Co₂NiAl [I4/mmm, No. 139]; PBEsol; volume of the unit cell: 87.51 Å³; number of atoms in the cell: 8
TlBi₂O₄Br [P4/mmm, No. 123]; r²SCAN; unit cell volume: 140.1 Å³; number of atoms in the cell: 8; volume per atom: 17.51 Å³
NbPt2 [Immm]; MACE-MPA-0 (machine-learned potential); unit cell volume: 97.72 Å³; number of atoms in the cell: 6
BaCuPd2F8 [P-1]; r²SCAN; cell volume (Z = 1): 178.4 Å³
CuAu-ordered GaAlN₂; PW91; unit cell volume (4 atoms): 45.51 Å³; volume per atom: 11.38 Å³
nickel metasilicate [R3c, No. 161]; r²SCAN; volume of the unit cell (hexagonal axes): 252.1 Å³; number of formula units Z: 6
MnSeO₅ [C2/c, No. 15]; PBEsol; unit cell volume (Z = 4): 337.5 Å³
Cu₂BiGaO₄ [P3̄m1, No. 164]; LDA; unit cell volume (8 atoms): 107.2 Å³
WReSe₄ [P6̄m2, No. 187]; PBE+D3(BJ); conventional cell volume (Z = 1): 117.8 Å³
ZrTaRu [I4mm, No. 107]; r²SCAN; volume of the conventional unit cell (Z = 2): 106.1 Å³; volume per atom: 17.68 Å³
D022 WNi₃; MEAM (force field); volume of the unit cell: 94.64 Å³; number of atoms in the cell: 8; volume per atom: 11.83 Å³
Cs₂RbFeF₆ [Fm3̄m, No. 225]; PBE+U; cell volume (40 atoms): 826.4 Å³
CuCrTe₂ [R3m, No. 160]; r²SCAN; unit-cell volume (hexagonal axes, 12 atoms): 286.3 Å³; volume per atom: 23.86 Å³
3R-tantalum disulfide; PBE+rVV10L; cell volume V (hexagonal axes, Z = 3): 177.6 Å³
K₂NaGaI₄ [P2/m, No. 10]; r²SCAN+SOC; unit cell volume (Z = 1): 318.2 Å³
Li₈Se₃SO₁₆ [P1, No. 1]; r²SCAN; volume of the unit cell: 350.2 Å³; number of atoms in the cell: 28; volume per atom: 12.51 Å³
Ba₂Sn₇ [R3̄m, No. 166]; r²SCAN; unit cell volume (hexagonal axes, Z = 6): 1727 Å³; volume per atom: 31.98 Å³
RbGeBrF₃ [P1, No. 1]; r²SCAN; cell volume V: 255.8 Å³; number of formula units Z: 2
W2Rh2C [R-3m]; PET-OMAD-S (machine-learned potential); unit cell volume (hexagonal axes, Z = 3): 192.3 Å³
hexagonal diamond silicon; r²SCAN; unit-cell volume (4 atoms): 80.45 Å³
B2 YMg [Pm3̄m, No. 221]; PBEsol; cell volume (2 atoms): 53.04 Å³
Zr2Si3C5 [P3m1]; SCAN; cell volume: 126.8 Å³; number of atoms in the cell: 10
TiWCu6 [Pmm2]; PBEsol; cell volume: 99.93 Å³; number of formula units Z: 1
MgZr4Zn [P4/mmm]; PBEsol; unit cell volume: 124.9 Å³; number of atoms in the cell: 6
PtNiCu [P3m1]; EAM (force field); cell volume V (3 atoms): 36.73 Å³
Ti₅C₄N [Immm, No. 71]; PET-OMat-S (machine-learned potential); unit-cell volume (Z = 2): 201.4 Å³
Sc₆Os₆Ga₁₇ [Fm3̄m, No. 225]; r²SCAN; volume of the unit cell (116 atoms): 1924 Å³; volume per atom: 16.59 Å³
InGa₃Te₃S [P3m1, No. 156]; SCAN+rVV10; volume of the conventional unit cell: 235.8 Å³; number of atoms in the cell: 8
CaF2-type uranium dinitride; PET-OMat-S (machine-learned potential); volume of the unit cell: 146.5 Å³; number of formula units Z: 4
In₃Al₃Sb₂As₄ [P3m1, No. 156]; r²SCAN; volume of the unit cell (12 atoms): 333.5 Å³; volume per atom: 27.79 Å³
marcasite-type chromium diantimonide; LAK; volume of the unit cell: 150.8 Å³; number of formula units Z: 2; volume per atom: 25.13 Å³
ScVB₄ [P6/mmm, No. 191]; LAK; volume of the conventional unit cell (Z = 1): 53.54 Å³